{"compound": "ScAu2Sn", "space_group": "P4/mmm, No. 123", "method": "PBEsol", "heat of formation [eV per atom]": -0.57}
{"compound": "KB3Se5", "space_group": "P21212, No. 18", "method": "r²SCAN", "heat of formation [eV per atom]": -0.44}